r2SCAN gives Al4Cd3Mg4Zn [No. 215] a lowest zone-centre optic mode frequency (negative when imaginary) of 78.22 cm^-1.